Calculated properties

At the r2SCAN+rVV10 level, TlAgHgTe2 (space group C2/m) shows a band centre from the valence band top (filled shells, Hg 5d) of -7.22 eV, an electrons per atom (filled shells, Te 5s) of 1.8, a band centre from the valence band top (filled shells, Te 5s) of -11.19 eV, an electrons per atom (filled shells, Te 5p) of 4.6 and a band centre from the valence band top (filled shells, Te 5p) of -2.41 eV.
At the DFT-r2SCAN level, BaZn(SeO3)2 (space group P21/c) shows a computed least direct gap of 4.76 eV.